DFT results

Li2GeSe3 in #44, biaxial ε∥ = -1%, (001) plane / rSCAN / strain energy 0.818 meV atom⁻¹ / direction-averaged in-plane stress σip (positive for tension) -0.504 GPa
MgSeO3·6H2O in #146 / r2SCAN+rVV10 / in-plane (ab) electron effective mass 4.2 m_0 / me*[001] 1.7 m_0